bixbyite In2O3 (Ia-3, #206), vacancy–C defect pair (Va_O–C_O) by r2SCAN meta-GGA (remark: the host may rearrange around C_O–v_O(+4)) -> metastable transition level (5+/4+) above Ev 0.61 eV, metastable transition level (4+/3+) above Ev 1.57 eV